Simulation summary

| Crystal | Space group | System | Functional | Remark | Result |
|---|---|---|---|---|---|
| Rb2TeSe2 | Cmc21 | - | HSE06 + spin-orbit coupling | - | intrinsic thermopower at 900 K -557 μV K⁻¹ |
| ordered InAs0.25P0.25Sb0.5 | Cm | [010], [100] shear strain component = +3.6% | r2SCAN | - | wavenumber of the lowest-lying optical phonon at the Brillouin zone centre (negative if imaginary) 36.24 1/cm |
| Al2TiN3 | Cmmm | - | MACE-MPA-0 (machine-learned potential) | - | G_VRH 143.4 GPa; Hill Young's modulus E_H 358.5 GPa; Hill-averaged Poisson ratio 0.249; longitudinal wave velocity of the polycrystalline aggregate 9.835 km s⁻¹; polycrystalline transverse sound velocity 5.682 km s⁻¹; Debye temperature Θ_D from the average sound velocity 904.2 K |
| sodium bismuth sulfide | I41/amd | uniaxially strained by +1% along [110] | PBEsol | - | atomic volume 23 A^3/atom |
| rhombohedral samarium oxyfluoride | - | Sm vacancy | r2SCAN with HSE06 band edges | 4f levels left out | E(2+/+) - E_VBM 1.02 eV; E_CBM - E(2+/+) 5.22 eV; E(+/0) - E_VBM 1.66 eV; E_CBM - E(+/0) 4.58 eV; E(2−/3−) - E_VBM 1.95 eV; E_CBM - E(2−/3−) 4.29 eV |
| Ca2Pt2Ge | C2/c | - | r2SCAN | without LO-TO splitting | top zone-centre optical mode 230 1/cm |
| Cs5CuO2Te | P4/mmm | - | r2SCAN | - | atomic volume 38 A^3/atom |
| Ag3FePd3O8 | C2/m | - | r2SCAN+U | - | plasma frequency 0.77 eV; RMS Fermi velocity 1.05 ×10⁵ m/s; ρλ 96.0 ×10⁻¹⁶ Ω m²; ω_p,min 0.27 eV; maximum plasma frequency 0.96 eV; resistivity × MFP along the best axis 62.5 ×10⁻¹⁶ Ω m² |
| Li4UPu3Se8 | R-3m | - | r2SCAN | - | atomic volume 24 A^3/atom |
| chalcopyrite MgSiP2 | I-42d | - | r2SCAN | - | lattice contribution to the thermal conductivity at 300 K, maximized over direction (Boltzmann equation, r2SCAN functional) 26.62 W m⁻¹ K⁻¹ |
| La(CO3)F | P-62m | (10-10) surface, ending in O over C | r2SCAN | - | energy of occupied surface states above the valence band maximum 0.24 eV; azimuthally averaged tensile surface stress -0.1 N/m |
| Ca3Zn3BiP2H3 | R3 | - | PET-OMat-S (machine-learned potential) | - | elastic tensor component C44 31.70 GPa; Hill-averaged Poisson ratio 0.241; longitudinal wave velocity of the polycrystalline aggregate 4.397 km s⁻¹; polycrystalline transverse sound velocity 2.567 km s⁻¹; Debye temperature Θ_D from the average sound velocity 323.9 K |
| niobium triselenide | P21/m | - | HSEsol, Reuss's bound, as under hydrostatic pressure | - | bulk modulus K 26 GPa |
| Y3IrPt2Zn3 | P-62m | - | r2SCAN | - | hyperbolic spectral bandwidth Δ(ħω) 0.00 eV; avg. Im ε_inter for λ from 800 to 2500 nm 44 |
| Sr2Cu4AgSb3 | P-4m2 | - | r2SCAN | - | average net Bader charge per Sr atom 1.41 e; average net Bader charge per Cu atom -0.13 e; average net Bader charge per Ag atom -0.27 e; average net Bader charge per Sb atom -0.68 e |
| Ba2NdSbO6 | R-3 | N on the O site, under the most favorable growth conditions for the defect | r2SCAN with HSE06 band edges | further charges may be stable | defect formation energy with E_F halfway between the VBM and CBM 2.40 eV |